Calculated properties

Within PET-OMAD-S (machine-learned potential), AuGaSn (F-43m) is found to have a lowest Γ-point phonon frequency excluding acoustic modes (imaginary reported as negative) of 113.4 cm⁻¹.
Within DFT-PBEsol, BaSrMg2 (P4/mmm) is found to have a lowest Γ-point phonon frequency excluding acoustic modes (imaginary reported as negative) of 36.24 cm⁻¹.